DFT results

r2SCAN run on wurtzite GeSi [P63mc], +2.4% (0001) biaxial strain finished: cell volume per atom = 22.2 Å³ per atom
r2SCAN run on monoclinic InPd8Zn2 [C2/m] finished: absorption cross section per unit volume of a small sphere in water from 400 to 700 nm = 19 μm²/μm³, absorption cross section per unit volume of a small sphere in water from 700 to 1350 nm = 4.4 μm²/μm³
r2SCAN run on CoSnS [P21/c], at 600 K finished: phonon frequency below which 50% of the heat is carried = 52 cm^-1, phonon frequency below which 90% of the heat is carried = 111 cm^-1
r2SCAN+U run on Mn5W(PO4)6 [P1] finished: width of the fully spin-polarized energy window below the VBM = 0.64 eV, opposite-spin CBM relative to the overall CBM = 0.82 eV
r2SCAN run on CuMgVO4 [Cmcm] finished: temperature derivative of thermal pressure in the a direction at room temperature = 3.9 MPa/K, thermal pressure coefficient along the b axis at room temperature = 5.4 MPa/K, c-axis thermal pressure coefficient at room temperature = 5.4 MPa/K
HSE06 run on monoclinic O4Se3Sr4 [Pm], H at an interstitial site (H_i) finished: charge-state transition level (−/+) referenced to the VBM = 2.37 eV, charge-state transition level (−/+) under the CBM = 0.98 eV
r2SCAN with HSE06 band edges run on Ca2SnO4 [Pbam], interstitial Ca, in the growth that favours it most (remark: further charges may be stable) finished: defect formation enthalpy with the Fermi energy at midgap = 2.49 eV
r2SCAN run on cubic B6Ni21Sc2 [Fm-3m] finished: enthalpy of formation = -0.36 eV/atom
r2SCAN+rVV10 run on triclinic C8H16Ba2O14 [P-1] finished: number of electrons in occupied 2p states per O atom = 4.9, occupied O 2p band center relative to the valence band maximum = -3.11 eV
r2SCAN+rVV10 run on LiPaBr4 [C2/m] finished: net magnetization = 0.33 Bohr magnetons per atom
r2SCAN run on Mn6Co6Ga3Ge [R-3m], (11-20) surface finished: specific surface energy = 1.84 J/m^2
r2SCAN+rVV10 run on trigonal Pr2O2Se (0001) with a bcc Nb (111) overlayer finished: shortest nearest-neighbor distance across the interface = 2.05 Å, dipole potential step across the interface = 1.27 eV
r2SCAN run on C40 Ge2Ta, dilute Zn impurity (remark: it replaces Ge) finished: dissolution energy at saturation = -0.08 eV, solute-induced volume change = -0.7 Å³ per solute atom
HSE06 run on monoclinic MnO11P4 [P21/c] finished: calculated electronic band gap = 5.59 eV
r2SCAN run on tetragonal B2CLaPt2 [I4/mmm], (1 1 2) slab, top layer B, then LaPt2C finished: work function Φ = 3.73 eV
r2SCAN run on CuAgSn [Immm] finished: V_zz at the Sn nucleus = -5.09 ×10²¹ V/m², EFG asymmetry (Sn) = 0.48
r2SCAN+rVV10 with HSE06 band edges run on tetragonal AlCu2InTe4 [I-42m], Sn replacing In (SnIn) finished: unpaired electron count at charge +1 = 0.00, unpaired electron count at charge 0 = 1, unpaired electron count at charge -1 = 0.00
r2SCAN run on monoclinic GaMnNi4 [C2/m] finished: average Mn Bader charge = 0.64 e, average Ni Bader charge = -0.24 e, average Ga Bader charge = 0.30 e
HSE06 run on orthorhombic CuKNpS3 [Cmcm] finished: calculated electronic band gap = 1.98 eV
r2SCAN+U run on monoclinic FeH6N2O4P [P21/c] finished: number of electrons in occupied 3d states per Fe atom = 5.6, occupied Fe 3d band center relative to the valence band maximum = -5.57 eV, number of electrons in occupied 3p states per P atom = 1.0, occupied P 3p band center relative to the valence band maximum = -4.96 eV, number of electrons in occupied 2p states per O atom = 5.1, occupied O 2p band center relative to the valence band maximum = -2.76 eV
HSE06 run on clinopyroxene GeMnO3, (0 0 1) slab, top layer O, then O and O, from the bulk band edges finished: surface electron affinity = 3.85 eV
r2SCAN+rVV10 run on monoclinic Cs3Pb2S6U [C2/m] finished: U-site μ_spin magnitude (incl. SOC) = 1.10 Bohr magnetons, net spin moment μ_S from a spin-orbit calculation = 0.93 μB per formula unit
r2SCAN + spin-orbit coupling run on half-Heusler AuSnTm (remark: The undoped crystal's own electrons and holes change the coefficient by 10 μV/K or more up to 10²⁰ per cm³ at 300 K, up to 10²⁰ at 600 K and up to 10²⁰ at 900 K, and the second set's often at heavier doping and lower temperature too. Those values, of which some even have their sign reversed, hang on the overlap, and on giving electrons and holes the same relaxation time. r2SCAN can close a real gap. In the DFT code and without spin-orbit coupling, HSE06 gives these bands a gap of 0.19 eV) finished: intrinsic thermopower at room temperature = -36 μV K⁻¹, intrinsic thermopower at 600 K = -38 μV K⁻¹, intrinsic thermopower at 900 K = -40 μV K⁻¹
r2SCAN+rVV10 run on C17H15N3O4S [P-1] finished: cell volume per atom = 9.5 Å³ per atom